First-principles data

| Compound | Symmetry | Theory | Remark | Energy of mixing from HgGaSbTe and HgGaAsTe in the R3m structure [meV/atom] |
|---|---|---|---|---|
| Hg3Ga3SbAs2Te3 | Cm | r2SCAN+SOC | doubtful: it includes the strain energy of another functional's geometry | -0.864 |